## Li2W2O7 (lithium tungsten oxide) (P-1)
r²SCAN results
total magnetic moment: 0.00 μB per formula unit